First-principles data

PBEsol + spin-orbit coupling predicts that L12 TaIr₃ (#221) has a median phonon energy weighted by contribution to the resistivity at 77 K of 19 meV. r2SCAN gives SrZnB2O5 (C2) (at 300 K) a median mean free path of heat-carrying phonons of 25 nm, a median group velocity v_g of the heat carriers of 3.0 km s⁻¹ and a median phonon lifetime (heat-carrying modes) of 7.3 ps. r²SCAN+rVV10 with HSE06 band edges gives P4/mmm BaNb4O6(001) on P63/mmc WSe2(0001) (remark: this method failed a lab check: a barrier's change between two metals on one substrate) a Schottky barrier height for electrons of 0.21 eV and a Schottky barrier height for holes of 1.21 eV. r²SCAN+rVV10 gives Mg₂HgSe₃ (#9) a specific isochoric heat capacity c_v at T = 298 K of 0.288 kJ/(kg K). r2SCAN predicts that Nb3TiC2Ge2 (P3m1) has a unit cell dimension a of 3.200 angstrom, a length of lattice vector c of 12.71 angstrom, a density of 7.303 g/cc and an average nearest-neighbor distance ⟨d_NN⟩ of 2.316 angstrom. HSE06 + spin-orbit coupling gives Ga₂Te₃ (#9) an intrinsic electron or hole concentration at 600 K of 4.9e+14 cm⁻³ and an intrinsic electron or hole concentration at 900 K of 5e+16 cm⁻³. r²SCAN+rVV10 predicts that La₈As₃SeS₄ (#166) has a shear modulus μ of 44.6 GPa, an E of 113 GPa, a Poisson's coefficient ν of 0.26, a density of 5.90 g/cc, a bulk modulus B of 79.0 GPa and a universal elastic anisotropy (A_U) of 1.5. r²SCAN+rVV10 gives C₈H₁₆CdCl₄N₆O₂ (#2) an E_above_hull of 142 meV/atom, an energy of cohesion of 4.25 eV atom⁻¹ and a density of 1.96 g/cc. r2SCAN predicts that ordered Mg₀.₂₅Cd₀.₇₅S₀.₅Se₀.₅ (#160) has a conduction-band effective mass of 0.23 mₑ. r²SCAN+rVV10 with HSE06 band edges gives the rock salt-type BaO(001)/Pt(001) interface a Schottky barrier height for electrons of 1.43 eV. r²SCAN+U predicts that MnV₃(PO₄)₆ (#1) has an average Bader charge of Mn of 2.17 e, an average Bader charge of V of 2.47 e, an average Bader charge of P of 3.91 e and an average Bader charge of O of -1.38 e. optB88-vdW gives C6H6Cl6FeO9Ru2 (P-1) (at 1.5 GPa) a magnetic moment of 0.13 μB per atom. r²SCAN with HSE06 band edges predicts that a Sᵢ center in LaCuS₂ (#14) (remark: further charges may be stable) has an ε(0/2-) − E_v of 1.68 eV and an E_c − ε(0/2-) of 0.51 eV. r2SCAN gives SrAu₃Ge₃ (#11) an average atomic basin volume of strontium from Bader analysis of 18.1 Å³, an average atomic basin volume of gold from Bader analysis of 27.7 Å³ and an average atomic basin volume of germanium from Bader analysis of 20.7 Å³. r2SCAN gives SrSc₂Ni₉ (#166) a modulus of the scandium nuclear quadrupole coupling e²Qq/h of 4.77 MHz and a position of the highest-frequency peak in the scandium NQR spectrum of 1.02 MHz. HISS gives a Ge(Al)[0] center in BaAgAlGe₂ (#119) (25-atom cell) a DOS within ~0.4 eV of E_F of 0.230 states/eV per atom.